Simulation summary

Compound  Space group  Method  Remark  Result
BaMoB2O6  P-1, triclinic  r²SCAN+U  -  highest phonon frequency ω_max 1411 cm-1; ω_LO,max at Γ 1409 cm-1; mean vibrational frequency 500 cm-1; Debye temperature from the mean lattice vibrational frequency 959 K; maximum phonon gap width Δω_max 222 cm-1; zero-point vibrational energy 92.9 meV atom⁻¹
Y2CaSe4  Imma, orthorhombic  r²SCAN+rVV10  -  highest phonon frequency ω_max 264 cm-1; ω_LO,max at Γ 264 cm-1; mean vibrational frequency 144 cm-1; Debye temperature from the mean lattice vibrational frequency 277 K; maximum phonon gap width Δω_max 0 cm-1; zero-point vibrational energy 26.8 meV atom⁻¹
CoNbP  Pnma, orthorhombic  r2SCAN  -  highest phonon frequency ω_max 421 cm-1; mean vibrational frequency 254 cm-1; Debye temperature from the mean lattice vibrational frequency 487 K; maximum phonon gap width Δω_max 79 cm-1; zero-point vibrational energy 47.2 meV atom⁻¹; gravimetric heat capacity at constant volume (298 K) 0.357 kJ/(kg K)
Al2MnAsO8  Cmmm, orthorhombic  r²SCAN+U  may be too low, without LO-TO splitting  highest phonon frequency ω_max 807 cm-1
Ni3Sn  P63/mmc  r2SCAN  -  highest phonon frequency ω_max 272 cm-1; mean vibrational frequency 175 cm-1; Debye temperature from the mean lattice vibrational frequency 335 K; maximum phonon gap width Δω_max 0 cm-1; zero-point vibrational energy 32.5 meV atom⁻¹; gravimetric heat capacity at constant volume (298 K) 0.318 kJ/(kg K)
GaCoCuF6  P-31c, trigonal  r²SCAN+U  may be too low, without LO-TO splitting  highest phonon frequency ω_max 508 cm-1
Al2FeTi  F-43m, cubic  r2SCAN  may be too low, without LO-TO splitting  highest phonon frequency ω_max 420 cm-1
Cr2MnO8  P-3, trigonal  r²SCAN+U+rVV10  -  highest phonon frequency ω_max 1098 cm-1; ω_LO,max at Γ 1093 cm-1; mean vibrational frequency 437 cm-1; Debye temperature from the mean lattice vibrational frequency 839 K; maximum phonon gap width Δω_max 231 cm-1; zero-point vibrational energy 81.3 meV atom⁻¹